Calculated properties

[DFT-PBEsol] Cd5OSe4 [#119]: Hill shear modulus = 14.08 GPa, modulus of elasticity (Hill average) = 39.11 GPa, C11 = 89.76 GPa, C12 = 45.13 GPa, C13 = 52.54 GPa